1. Sr₇HfB₆O₁₈ in No. 148, CB electrons: HSE06 with spin–orbit coupling (S²σ/τ)_max at room temperature 3.1 ×10¹⁰ W/(m K² s), (S²σ/τ)_max at T = 600 K 7.4 ×10¹⁰ W/(m K² s), (S²σ/τ)_max at T = 900 K 11 ×10¹⁰ W/(m K² s)
2. C₂BiO₃ in No. 12, neutral oxygen vacancy (5-fold site), 36 atoms per supercell, pure elements as reference: PBEsol+D3(BJ) (remark: doubtful: it includes the strain energy of another functional's geometry) energy of formation 3.53 eV
3. Np₂ScCs₃S₆ in No. 12: r2SCAN+rVV10 E(VB) − E(VB−1) in the spin channel of the valence-band maximum 0.00 eV
4. Be₂ZnMgTe₄ in No. 82: HSE theoretical smallest direct band-gap energy Eg,dir 2.86 eV
5. Ba5In4Te4Se7 in Imm2: r2SCAN+rVV10 energy offset between the first and second valence bands 0.08 eV
6. CoSbS (110) in No. 198, CoSbS termination above Co, from the bulk band edges: HSE valence band maximum below the vacuum level 5.97 eV
7. CuMnTi₂ in No. 123: r²SCAN bulk resistivity times mean free path along the axis where the product is largest 8.25 ×10⁻¹⁶ Ω m², spin polarization of the current 41 %
8. Y3Ag3TeS8 in R-3m, electrons: HSE06 with spin–orbit coupling thermopower S with 1e+18 carriers/cm³ at 900 K -651 μV/K, thermopower S with 1e+19 carriers/cm³ at 900 K -453 μV/K, thermopower S with 1e+20 carriers/cm³ at 900 K -257 μV/K, thermopower S with 1e+21 carriers/cm³ at 900 K -73 μV/K